{"compound": "Hf2Zr2C3", "space_group": "P-1", "method": "MACE-MPA-0 (machine-learned potential)", "conventional cell volume (7 atoms) [Å³]": 102.0}
{"compound": "Ti3Fe", "space_group": "C2/m", "method": "r2SCAN", "conventional cell volume (8 atoms) [Å³]": 118.8, "volume per atom [Å³]": 14.85}